DFT results

Calculations on ScMn6Sn6 (P6/mmm, No. 191) with DFT (r2SCAN) yield a shear modulus of 50 GPa and a tensile modulus of 119 GPa.

Calculations on TaFe2Be3 (P6/mmm) with DFT (PBEsol) yield a shear modulus of 109 GPa and a tensile modulus of 278 GPa.

With r2SCAN+U, we obtain for LiFe(SeO4)2 (C2/m, No. 12) a shear modulus of 34.4 GPa, a tensile modulus of 81.3 GPa, a transverse contraction ratio of 0.18, a density ρ of 3.96 g cm⁻³, a B of 30.0 GPa and a universal anisotropy index A^U of 2.3.

With r2SCAN+rVV10, we obtain for CuTe (P3m1, No. 156) a shear modulus of 11 GPa and a tensile modulus of 30 GPa.

Calculations on Ta4Nb3Sn (P4/mmm) with DFT (r2SCAN) yield a shear modulus of 59.2 GPa, a tensile modulus of 160 GPa, a transverse contraction ratio of 0.35, a density ρ of 12.6 g cm⁻³, a B of 181 GPa and a universal anisotropy index A^U of 0.09.

Calculations on Fe5Co4B2 (I41/amd) with DFT (r2SCAN) yield a shear modulus of 135 GPa and a tensile modulus of 333 GPa.

Calculations on In6AsO12 (R-3, No. 148) with DFT (r2SCAN) yield a shear modulus of 53.7 GPa, a tensile modulus of 141 GPa, a transverse contraction ratio of 0.31, a density ρ of 6.99 g cm⁻³, a B of 126 GPa and a universal anisotropy index A^U of 0.29.

Calculations on antiperovskite Mn3HgN with DFT (r2SCAN) yield a shear modulus of 62 GPa and a tensile modulus of 156 GPa.

With r2SCAN+rVV10, we obtain for Sc2TeSe2 (Immm, No. 71) a shear modulus of 32 GPa and a tensile modulus of 79 GPa.

With DFT (r2SCAN), we obtain for BaCa3Al8 (R3m, No. 160) a shear modulus of 37.7 GPa, a tensile modulus of 92.0 GPa, a transverse contraction ratio of 0.22, a density ρ of 2.93 g cm⁻³, a B of 54.4 GPa and a universal anisotropy index A^U of 0.02.

Calculations on Ba4SiAs4 (P-43n, No. 218) with r2SCAN+rVV10 yield a shear modulus of 22.2 GPa, a tensile modulus of 56.5 GPa, a transverse contraction ratio of 0.27, a density ρ of 4.92 g cm⁻³, a B of 41.8 GPa and a universal anisotropy index A^U of 0.49.

With DFT (r2SCAN), we obtain for BiInO3 (R3c, No. 161) a shear modulus of 31.5 GPa, a tensile modulus of 84.5 GPa, a transverse contraction ratio of 0.34, a density ρ of 8.52 g cm⁻³, a B of 83.3 GPa and a universal anisotropy index A^U of 2.3.